First-principles data

Q: What does HSE06 give for PdFe8 (No. 139) (remark: another spin order may be lower)?
A: The net magnetic moment per formula unit is 23.67 μB.

Task: estimate the vdW-DF-cx result for scheelite-type BaMoO4 (No. 88).
Answer: net magnetic moment per formula unit 0.00 μB

Task: estimate the r2SCAN result for Tl2BaO2 (R-3m).
Answer: net magnetic moment per formula unit 0.00 μB

Q: What does r2SCAN give for LaHf4Mo2 (Immm) (remark: the magnetic order is undecided)?
A: The net magnetic moment per formula unit is 0.99 μB.